trigonal TiLa₆Ge₂S₁₄ (P3)
functional: HSE06 hybrid DFT
theoretical bandgap: 1.42 eV

Cu (100) [Fm3̄m]/Li₃NbO₄ (100) [I4̄3m] stack
functional: r2SCAN+rVV10
minimum interfacial distance: 2.17 Å
interface dipole potential: 1.35 eV